- Sc2FeNi4AlB2 in P4/mbm: DFT-r2SCAN net magnetic moment μ 0.0 Bohr magnetons per atom
- KAcTe2 in R-3m: r2SCAN+rVV10 net magnetic moment μ 0.0 Bohr magnetons per atom
- C14 ScOs2: r2SCAN+D4 net magnetic moment μ 0.0 Bohr magnetons per atom
- Cs3Mo2Br9 in P6_3/mmc: r2SCAN+U+rVV10 net magnetic moment μ 0.0 Bohr magnetons per atom
- FePd2 in Fddd: DFT-r2SCAN net magnetic moment μ 1.3 Bohr magnetons per atom
- HgAu3I3 in C2/m: r2SCAN+rVV10 net magnetic moment μ 0.0 Bohr magnetons per atom
- MnSn2Sb3Te2 in R-3m: DFT-r2SCAN net magnetic moment μ 0.5 Bohr magnetons per atom
- MoRuIrO6 in P3m1, +1% biaxial strain in the (0001) plane, other dimensions held: DFT (LDA) net magnetic moment μ 0.2 Bohr magnetons per atom
- Ni7PtSi8 in P-1: DFT-r2SCAN net magnetic moment μ 0.0 Bohr magnetons per atom
- Rb2CrF4 in I4/mmm: DFT-r2SCAN net magnetic moment μ 0.6 Bohr magnetons per atom
- YTa2Ru3 in P4/mmm: DFT-r2SCAN net magnetic moment μ 0.0 Bohr magnetons per atom
- 1T-NiTe2 in P-3m1: r2SCAN+D3 net magnetic moment μ 0.0 Bohr magnetons per atom
- NbMoO4 in Cmmm: r2SCAN+U net magnetic moment μ 0.0 Bohr magnetons per atom
- LaSc8 in I4/mmm: DFT-r2SCAN net magnetic moment μ 0.0 Bohr magnetons per atom
- K2Nb3O6 in P6_3/mcm: DFT-r2SCAN net magnetic moment μ 0.0 Bohr magnetons per atom
- TiNb2S9 in P21/m: r2SCAN+rVV10 net magnetic moment μ 0.0 Bohr magnetons per atom
- Ca2PuRuO6 in P2_1/c: r2SCAN+U net magnetic moment μ 0.2 Bohr magnetons per atom
- YVI5 in P-3: r2SCAN+U+rVV10 (remark: the magnetic order is undecided) net magnetic moment μ 0.4 Bohr magnetons per atom
- FeC2N2S2 in C2/m, +0.75% uniaxial deformation along [100]: DFT-HSE06 (remark: not the ground state) net magnetic moment μ 0.6 Bohr magnetons per atom
- Ni3Pd5Te in C2/m: DFT-PBEsol (remark: the magnetic order is undecided) net magnetic moment μ 0.2 Bohr magnetons per atom
- Ag2S2O7 in P-1: DFT-r2SCAN net magnetic moment μ 0.0 Bohr magnetons per atom
- copper chromium diselenide (CuCrSe2) in R3m: PBEsol+SOC net magnetic moment μ 0.8 Bohr magnetons per atom
- LiCaCu2Cl6 in P-1: r2SCAN+U net magnetic moment μ 0.1 Bohr magnetons per atom
- AuInTe2 in I-42d: r2SCAN+rVV10 net magnetic moment μ 0.0 Bohr magnetons per atom